First-principles data

Compound; Symmetry; System; Functional; Remark; Result
SiSe2; P21/c; P on Si's site, site 4e at 0.34 0.15 0.72; r2SCAN+rVV10 with HSE06 band edges; -; "ZPL (e⁻ capture at q = +1) 1.66 eV; Franck–Condon shift for electron capture at charge +1 0.68 eV; avg. phonon energy (e⁻ capture at q = +1) 25 meV; lower bound to the Huang-Rhys S factor for electron capture at a centre in charge state +1 27.2; classical ΔE_b for nonradiative electron capture at charge +1 0.35 eV; PL band maximum ħω_max for radiative capture of a CBM electron in charge state +1 0.97 eV"
InSbS3; Pnma; Eu on Sb's site; r2SCAN+rVV10 with HSE06 band edges; -; "ZPL (e⁻ capture at q = 0) 1.14 eV; Franck–Condon shift for electron capture at charge 0 0.19 eV; avg. phonon energy (e⁻ capture at q = 0) 26 meV; lower bound to the Huang-Rhys S factor for electron capture at a centre in charge state 0 7.4; classical ΔE_b for nonradiative electron capture at charge 0 1.19 eV; PL band maximum ħω_max for radiative capture of a CBM electron in charge state 0 0.95 eV"
CuNb13O33; C2/m; Cu on Nb's site, site 4i at 0.14 0 0.97; r2SCAN with HSE06 band edges; "further charges may be stable; By its imaginary polar vibration the perfect crystal would distort at 0 K, and these numbers are for the undistorted form"; "ZPL (e⁻ capture at q = -2) 1.67 eV; Franck–Condon shift for electron capture at charge -2 0.66 eV; avg. phonon energy (e⁻ capture at q = -2) 69 meV; lower bound to the Huang-Rhys S factor for electron capture at a centre in charge state -2 9.4"
CaOHCl; P63mc, no. 186; N_O defect; r2SCAN with HSE06 band edges; -; "zero-phonon line for hole capture in charge state -1 3.54 eV; lattice reorganization energy λ (h⁺ capture, initial q = -1) 1.00 eV; average vibrational quantum for hole capture by a center of charge -1 49 meV; lower bound on the Huang–Rhys factor S for hole capture in charge state -1 20.5; classical activation energy for non-radiative capture of a hole by the defect with charge -1 1.61 eV; PL peak position for radiative hole capture by the -1 charge state 2.54 eV"
Ba3Bi2P4O16; C2/c, no. 15; La_Ba defect, site 4e at 0 0.05 0.25; r2SCAN with HSE06 band edges; -; "zero-phonon line for hole capture in charge state 0 3.88 eV; lattice reorganization energy λ (h⁺ capture, initial q = 0) 1.64 eV; average vibrational quantum for hole capture by a center of charge 0 45 meV; lower bound on the Huang–Rhys factor S for hole capture in charge state 0 36.6; classical activation energy for non-radiative capture of a hole by the defect with charge 0 0.77 eV; PL peak position for radiative hole capture by the 0 charge state 2.24 eV"
Al4B6O15; R3; Ho on Al's site, site 9b at 0.02 0.77 0.06; r2SCAN with HSE06 band edges; -; "ZPL (e⁻ capture at q = +1) 6.53 eV; Franck–Condon shift for electron capture at charge +1 1.47 eV; avg. phonon energy (e⁻ capture at q = +1) 105 meV; lower bound to the Huang-Rhys S factor for electron capture at a centre in charge state +1 14.0; classical ΔE_b for nonradiative electron capture at charge +1 4.37 eV; PL band maximum ħω_max for radiative capture of a CBM electron in charge state +1 5.06 eV"
RbPt2S3; R-3m; S vacancy; r2SCAN with HSE06 band edges; -; "ZPL (e⁻ capture at q = +1) 1.60 eV; Franck–Condon shift for electron capture at charge +1 0.35 eV; avg. phonon energy (e⁻ capture at q = +1) 20 meV; lower bound to the Huang-Rhys S factor for electron capture at a centre in charge state +1 17.5; classical ΔE_b for nonradiative electron capture at charge +1 1.12 eV; PL band maximum ħω_max for radiative capture of a CBM electron in charge state +1 1.25 eV"
Ga3O7P; R3m, no. 160; substitutional vanadium on the Ga site; r2SCAN with HSE06 band edges; -; "zero-phonon line for hole capture in charge state 0 3.11 eV; lattice reorganization energy λ (h⁺ capture, initial q = 0) 1.08 eV; average vibrational quantum for hole capture by a center of charge 0 90 meV; lower bound on the Huang–Rhys factor S for hole capture in charge state 0 12.0; PL peak position for radiative hole capture by the 0 charge state 2.02 eV"
Ca5SeS4; C2/m, no. 12; Vac_Ca defect, site 2a at 0 0 0; r2SCAN with HSE06 band edges; -; "ZPL (e⁻ capture at q = -1) 2.54 eV; Franck–Condon shift for electron capture at charge -1 0.43 eV; avg. phonon energy (e⁻ capture at q = -1) 30 meV; lower bound to the Huang-Rhys S factor for electron capture at a centre in charge state -1 14.5; classical ΔE_b for nonradiative electron capture at charge -1 2.59 eV; PL band maximum ħω_max for radiative capture of a CBM electron in charge state -1 2.11 eV"
ZnTe; F-43m; Zn on Te's site; r2SCAN+rVV10 with HSE06 band edges; -; "ZPL (e⁻ capture at q = 0) 1.23 eV; Franck–Condon shift for electron capture at charge 0 0.82 eV; avg. phonon energy (e⁻ capture at q = 0) 9 meV; lower bound to the Huang-Rhys S factor for electron capture at a centre in charge state 0 88.6; classical ΔE_b for nonradiative electron capture at charge 0 0.05 eV"
CdMg2SeS2; Cmc21, no. 36; Vac_Cd defect; r2SCAN+rVV10 with HSE06 band edges; -; "ZPL (e⁻ capture at q = -1) 1.76 eV; Franck–Condon shift for electron capture at charge -1 0.41 eV; avg. phonon energy (e⁻ capture at q = -1) 32 meV; lower bound to the Huang-Rhys S factor for electron capture at a centre in charge state -1 12.7; classical ΔE_b for nonradiative electron capture at charge -1 1.13 eV; PL band maximum ħω_max for radiative capture of a CBM electron in charge state -1 1.35 eV"
Sn2Ba3; P43212, no. 96; B_Sn defect; r2SCAN with HSE06 band edges; -; "zero-phonon line for hole capture in charge state -1 0.58 eV; lattice reorganization energy λ (h⁺ capture, initial q = -1) 0.06 eV; PL peak position for radiative hole capture by the -1 charge state 0.52 eV; FWHM at 300 K of the luminescence from hole capture by a centre of charge -1 0.14 eV"
Rb2AgAs3Se6; P2_1/c; substitutional Pr on the Ag site; r2SCAN+rVV10 with HSE06 band edges; further charges may be stable; "ZPL (e⁻ capture at q = +2) 1.48 eV; Franck–Condon shift for electron capture at charge +2 0.58 eV; avg. phonon energy (e⁻ capture at q = +2) 13 meV; lower bound to the Huang-Rhys S factor for electron capture at a centre in charge state +2 43.5; classical ΔE_b for nonradiative electron capture at charge +2 0.35 eV; PL band maximum ħω_max for radiative capture of a CBM electron in charge state +2 0.90 eV"
sellaite (MgF2); -; Cu_i defect; r2SCAN with HSE06 band edges; further charges may be stable; "ZPL (e⁻ capture at q = +2) 6.17 eV; Franck–Condon shift for electron capture at charge +2 2.02 eV; avg. phonon energy (e⁻ capture at q = +2) 60 meV; lower bound to the Huang-Rhys S factor for electron capture at a centre in charge state +2 34.0; classical ΔE_b for nonradiative electron capture at charge +2 2.13 eV; PL band maximum ħω_max for radiative capture of a CBM electron in charge state +2 4.15 eV"
Aurivillius-phase Ta2Bi2CaO9; Cmc21, no. 36; Bi_Ta defect; r2SCAN with HSE06 band edges; -; "ZPL (e⁻ capture at q = -1) 2.17 eV; Franck–Condon shift for electron capture at charge -1 0.87 eV; avg. phonon energy (e⁻ capture at q = -1) 76 meV; lower bound to the Huang-Rhys S factor for electron capture at a centre in charge state -1 11.5; classical ΔE_b for nonradiative electron capture at charge -1 0.48 eV; PL band maximum ħω_max for radiative capture of a CBM electron in charge state -1 1.29 eV"
Ag2O3; Fdd2, no. 43; Vac_O defect, site 16b at 0.02 0.33 0.12; r2SCAN with HSE06 band edges; further charges may be stable; "zero-phonon line for hole capture in charge state +1 0.90 eV; lattice reorganization energy λ (h⁺ capture, initial q = +1) 0.01 eV; PL peak position for radiative hole capture by the +1 charge state 0.89 eV; FWHM at 300 K of the luminescence from hole capture by a centre of charge +1 0.05 eV"
In2O3; Pbcn; S on O's site, site 8d at 0.15 0.39 0.4; r2SCAN with HSE06 band edges; further charges may be stable; "ZPL (e⁻ capture at q = +1) 1.37 eV; Franck–Condon shift for electron capture at charge +1 0.72 eV; avg. phonon energy (e⁻ capture at q = +1) 47 meV; lower bound to the Huang-Rhys S factor for electron capture at a centre in charge state +1 15.4; classical ΔE_b for nonradiative electron capture at charge +1 0.14 eV; PL band maximum ħω_max for radiative capture of a CBM electron in charge state +1 0.64 eV"
K4GeSe4; P-43n, no. 218; Vac_Se defect, site 24i at 0.1 0.35 0.61; r2SCAN+rVV10 with HSE06 band edges; further charges may be stable; "ZPL (e⁻ capture at q = +1) 2.11 eV; Franck–Condon shift for electron capture at charge +1 0.81 eV; avg. phonon energy (e⁻ capture at q = +1) 24 meV; lower bound to the Huang-Rhys S factor for electron capture at a centre in charge state +1 33.6; classical ΔE_b for nonradiative electron capture at charge +1 0.52 eV; PL band maximum ħω_max for radiative capture of a CBM electron in charge state +1 1.30 eV"
wolframite-type ScTaO4; P2/c; F on O's site, site 4g at 0.24 0.12 0.59; HSE; -; "zero-phonon line for hole capture in charge state 0 4.96 eV; lattice reorganization energy λ (h⁺ capture, initial q = 0) 1.06 eV; average vibrational quantum for hole capture by a center of charge 0 82 meV; lower bound on the Huang–Rhys factor S for hole capture in charge state 0 12.9; classical activation energy for non-radiative capture of a hole by the defect with charge 0 3.59 eV; PL peak position for radiative hole capture by the 0 charge state 3.90 eV"
C; Fd-3m; Gd on C's site; HSE; -; "ZPL (e⁻ capture at q = 0) 2.91 eV; avg. phonon energy (e⁻ capture at q = 0) 68 meV; full width at half maximum of the emission band at 300 K for electron capture at charge 0 0.41 eV"
guanajuatite (Bi2Se3); -; Se_i defect; r2SCAN+rVV10 with HSE06 band edges; further charges may be stable; "zero-phonon line for hole capture in charge state -2 0.84 eV; lattice reorganization energy λ (h⁺ capture, initial q = -2) 0.38 eV; average vibrational quantum for hole capture by a center of charge -2 14 meV; lower bound on the Huang–Rhys factor S for hole capture in charge state -2 27.4; classical activation energy for non-radiative capture of a hole by the defect with charge -2 0.13 eV; PL peak position for radiative hole capture by the -2 charge state 0.46 eV"
Al3YN4; Cm, no. 8; Ni_i defect; DD-RSH-CAM; further charges may be stable; zero-phonon line for hole capture in charge state +1 2.35 eV
LaCN2Cl; P21/m, no. 11; Si_N defect, site 2e at 0.57 0.25 0.84; r2SCAN with HSE06 band edges; -; "zero-phonon line for hole capture in charge state -1 2.59 eV; lattice reorganization energy λ (h⁺ capture, initial q = -1) 0.59 eV; average vibrational quantum for hole capture by a center of charge -1 96 meV; classical activation energy for non-radiative capture of a hole by the defect with charge -1 1.69 eV; PL peak position for radiative hole capture by the -1 charge state 2.00 eV; FWHM at 300 K of the luminescence from hole capture by a centre of charge -1 0.58 eV"
Ca6Sb2AsP; P21/c, no. 14; Vac_P defect; r2SCAN+rVV10 with HSE06 band edges; further charges may be stable; "ZPL (e⁻ capture at q = +2) 0.92 eV; Franck–Condon shift for electron capture at charge +2 0.36 eV; avg. phonon energy (e⁻ capture at q = +2) 21 meV; lower bound to the Huang-Rhys S factor for electron capture at a centre in charge state +2 16.8; classical ΔE_b for nonradiative electron capture at charge +2 0.22 eV; PL band maximum ħω_max for radiative capture of a CBM electron in charge state +2 0.56 eV"
barytocalcite BaCaC2O6; -; Ca_i defect; r2SCAN with HSE06 band edges; further charges may be stable; "zero-phonon line for hole capture in charge state +1 3.53 eV; lattice reorganization energy λ (h⁺ capture, initial q = +1) 2.26 eV; PL peak position for radiative hole capture by the +1 charge state 1.27 eV; FWHM at 300 K of the luminescence from hole capture by a centre of charge +1 1.09 eV"
half-Heusler TaCoSn; F-43m; Ta vacancy; r2SCAN with HSE06 band edges; -; "zero-phonon line for hole capture in charge state -2 0.86 eV; lattice reorganization energy λ (h⁺ capture, initial q = -2) 0.09 eV; PL peak position for radiative hole capture by the -2 charge state 0.78 eV; FWHM at 300 K of the luminescence from hole capture by a centre of charge -2 0.16 eV"
Zr3HfO8; P1, no. 1; Vac_O defect, site 1a at 0.34 0.36 0.4; r2SCAN with HSE06 band edges; further charges may be stable; "zero-phonon line for hole capture in charge state +1 3.49 eV; lattice reorganization energy λ (h⁺ capture, initial q = +1) 0.96 eV; average vibrational quantum for hole capture by a center of charge +1 53 meV; lower bound on the Huang–Rhys factor S for hole capture in charge state +1 18.0; classical activation energy for non-radiative capture of a hole by the defect with charge +1 1.68 eV; PL peak position for radiative hole capture by the +1 charge state 2.54 eV"
Mg6SeS5; C2/m; Cr on Mg's site, site 4i at 0.26 0 0.75; r2SCAN with HSE06 band edges; -; "zero-phonon line for hole capture in charge state 0 1.93 eV; lattice reorganization energy λ (h⁺ capture, initial q = 0) 0.79 eV; average vibrational quantum for hole capture by a center of charge 0 33 meV; lower bound on the Huang–Rhys factor S for hole capture in charge state 0 24.0; classical activation energy for non-radiative capture of a hole by the defect with charge 0 0.42 eV; PL peak position for radiative hole capture by the 0 charge state 1.15 eV"
Hf3SiO8; I-42m, no. 121; O_i defect; r2SCAN with HSE06 band edges; -; "ZPL (e⁻ capture at q = +1) 5.22 eV; Franck–Condon shift for electron capture at charge +1 1.31 eV; avg. phonon energy (e⁻ capture at q = +1) 85 meV; lower bound to the Huang-Rhys S factor for electron capture at a centre in charge state +1 15.4; classical ΔE_b for nonradiative electron capture at charge +1 2.94 eV; PL band maximum ħω_max for radiative capture of a CBM electron in charge state +1 3.92 eV"
CuAu-ordered GaInP2; P-4m2, no. 115; Vac_P defect; HSE; -; "zero-phonon line for hole capture in charge state 0 1.27 eV; lattice reorganization energy λ (h⁺ capture, initial q = 0) 0.45 eV; average vibrational quantum for hole capture by a center of charge 0 20 meV; lower bound on the Huang–Rhys factor S for hole capture in charge state 0 22.3; classical activation energy for non-radiative capture of a hole by the defect with charge 0 0.36 eV; PL peak position for radiative hole capture by the 0 charge state 0.81 eV"
MgGeSb2; I-42d; Sb on Ge's site; r2SCAN+rVV10 with HSE06 band edges; -; "zero-phonon line for hole capture in charge state 0 0.77 eV; lattice reorganization energy λ (h⁺ capture, initial q = 0) 0.12 eV; average vibrational quantum for hole capture by a center of charge 0 17 meV; lower bound on the Huang–Rhys factor S for hole capture in charge state 0 7.1; classical activation energy for non-radiative capture of a hole by the defect with charge 0 0.91 eV; PL peak position for radiative hole capture by the 0 charge state 0.65 eV"
ZnCa2O3; Cmc21, no. 36; Fe_Zn defect; r2SCAN with HSE06 band edges; further charges may be stable; "zero-phonon line for hole capture in charge state 0 3.08 eV; lattice reorganization energy λ (h⁺ capture, initial q = 0) 1.08 eV; average vibrational quantum for hole capture by a center of charge 0 60 meV; lower bound on the Huang–Rhys factor S for hole capture in charge state 0 18.0; classical activation energy for non-radiative capture of a hole by the defect with charge 0 0.92 eV; PL peak position for radiative hole capture by the 0 charge state 2.00 eV"